Simulation summary

| Formula | Space group | Functional | Spin-only magnetisation [T] |
|---|---|---|---|
| MnPdCu4 | C2/m | r2SCAN + spin-orbit coupling | 0.69 |